Simulation summary

formula, space group, method, remark, magnetic moment per formula unit [μB]
Ta4O9, C2/c, HSE06, -, 0.00
NaCl-type PuSb, -, r2SCAN+rVV10, -, 0.00
Li3ReH6, #225, SCAN+rVV10, another spin order may be lower, 2.0
LaRh3O6, #65, r2SCAN, -, 0.00
CsFeF6, #148, r2SCAN+U, the magnetic order is undecided, 0.00
Y2CrVO6, #14, PBE, -, 0.00
CeThSn6, #123, r2SCAN, -, 0.00
Na3Ce3PuS8, #166, r2SCAN+rVV10, -, 7.00
CuMg4V2O10, #1, HSE06, -, 0.00
BaAg2BiSb, #129, r2SCAN+rVV10, -, 0.00
PdBrCl, #82, r2SCAN+rVV10, -, 0.00
ZnGeTe2, P3m1, r2SCAN+rVV10, -, 0.00
CoNi3, #139, PBEsol, -, 3.49
TiWCo4, #216, r2SCAN, -, 6.51
RbMnTe2, #119, SCAN, -, 4.00
Ta2MoO6, #136, r2SCAN, -, 0.00